DFT results

At the DFT-LDA level, hexagonal WMoS4 (space group P-6m2, no. 187) shows a cell volume (6 atoms) of 102.6 Å³.
At the hybrid DFT (HSE06) level, cubic antiperovskite Ca3SbN shows a cell volume of 113.9 Å³ and a number of formula units Z of 1.
According to DFT (PBE), monoclinic La2ScLuO6 (space group Pm, no. 6) has a cell volume of 146.9 Å³ and a number of formula units Z of 1.
According to r²SCAN+rVV10, C20H14Br2 (space group P21/c) has a cell volume of 727.9 Å³ and a number of formula units Z of 2.